## CrPd₆Pt₂ [P-1, #2]
r²SCAN results
elastic constant (C44): 68.1 GPa
elastic constant (C55): 56.9 GPa
elastic constant (C66): 68.3 GPa
elastic constant (C14): 8.5 GPa
elastic constant (C15): 16.7 GPa
elastic constant (C16): -5.3 GPa

## α-BaAl₂Ge₂
r2SCAN+rVV10, from the Fermi surface results
mean plasma frequency: 0.86 eV

## Pb₂SbI [R-3m, #166]
r2SCAN+rVV10 results
states at Fermi level with spin-orbit coupling: 0.04 per eV per atom

## In₀.₅₅Zn₀.₃₉Ga₀.₀₆O₁.₃₀₅ glass
r²SCAN results
remark: a learned potential made the glass
static dielectric constant: 13.681

## Co₄Zn [R-3m, #166]
r²SCAN results
bulk modulus: 190 GPa

## RhSn [P6/mmm]
r²SCAN results
net magnetic moment: 0.00 μB per atom

## Ge₅Si₃ [R3m, #160], -1.2% [11-20] uniaxial strain
r²SCAN results
energy relative to the unstrained cell: 1.537 meV/atom
uniaxial stress, positive in tension: -1.910 GPa

## EuIn₂As₂ [P6₃/mmc, #194]
r2SCAN+D3 results
spin moment of Eu: 6.86 μB

## Ti₃GeO₈ [C222, #21], vanadium incorporated on the Ti sublattice
the study of a defect (r2SCAN, against HSE06's band edges) results
defect's formation energy in mid-gap, under the growth that favours it: -0.20 eV

## Cr₅Ge₃C [P6₃/mcm, #193]
r²SCAN results
states at the Fermi level: 0.60 per eV per atom

## Mg3Rh2IrIn3 [P-62m]
r²SCAN results
field gradient Vzz (Mg): -1.55 ×10²¹ V/m²
field gradient's asymmetry (Mg): 0.06
quadrupole coupling size (Mg): 7.48 MHz
highest NQR line (Mg): 2.24 MHz
field gradient Vzz (In): 7.06 ×10²¹ V/m²
field gradient's asymmetry (In): 0.90

## BaSi₂O₂N₂ [Pbcn, #60], Vac_{Ba} center
DD-RSH-CAM results
transition level above valence band (+2/0): 0.05 eV
transition level below conduction band (+2/0): 5.74 eV
transition level above valence band (0/-1): 0.62 eV
transition level below conduction band (0/-1): 5.16 eV
transition level above valence band (-1/-2): 1.36 eV
transition level below conduction band (-1/-2): 4.43 eV

## ScWN3 [P21/m]
r²SCAN results
calculated least direct gap: 2.02 eV
calculated band gap with spin-orbit coupling: 1.85 eV

## SnGe₅C₂ [Cmm2, #35], at 8 GPa
GFN1-xTB (tight binding) results
remark: doubtful: it relaxed to a cell whose proportions differ from the given one's by over 8%
lowest optical phonon at the zone centre (negative if imaginary): 51.26 cm⁻¹

## Ca₁₉In₈N₇ [Fm-3m, #225]
r²SCAN results
remark: the magnetic order is undecided
largest atomic moment: 0.01 μB
magnetisation: 0.01 T
size of the spin polarisation at Fermi level: 15 %

## CsRb₂Ga₉ [I-4m2, #119]
r2SCAN shifted to the HSE06 gap results
calculated onset above band gap: 0.26 eV
onset of direct absorption at 10 per μm: 0.85 eV
direct absorption at 589 nm: 56 per μm
efficiency of an ideal solar cell 0.5 μm thick by direct absorption: 11.9 %

## YbRu4B4 [I41/acd]
r²SCAN results
states at Fermi level with spin-orbit coupling: 0.96 per eV per atom

## NbOI₃ [Cm, #8]
r2SCAN+rVV10 results
volume: 34.5 Å³ per atom

## Y4RuNi3 [P4/mmm], (110) surface, 9.5 Å film
SOGGA results
remark: doubtful: it includes the strain energy of another functional's geometry
surface energy: 1.44 J/m²

## Ca2Co6P5 [I4/mmm], (101) surface, ending in Co over P, P, Co and Ca
r²SCAN results
moment within spheres of topmost atoms (Co): 1.10 μB

## Y₂Te₃ [R-3m, #166], F_{Te} center, Wyck. 6c, x/a = 0, y/b = 0, z/c = 0.22
HSE results
remark: further charges may be stable
transition level above valence band (+1/0): 1.47 eV
transition level below conduction band (+1/0): 0.04 eV

## Y₆MnBi₂ [P-62m, #189]
r2SCAN+rVV10 results
volume: 28.8 Å³ per atom

## La₂RhZnC [P4/mmm, #123]
vdW-DF2 results
lowest optical phonon at the zone centre (negative if imaginary): 15.97 cm⁻¹

## VFe₈ [I4/mmm, #139]
r²SCAN results
permittivity at 633 nm (ε1): 0.87
permittivity at 633 nm (ε2): 24